{"compound": "MnFeO₂", "space_group": "C2/m, #12", "system": "start: r²SCAN", "method": "spin-polarised G0W0@r²SCAN", "energy of the lowest unoccupied d state above the CBM (G0W0 from r2SCAN) [eV]": 0.77}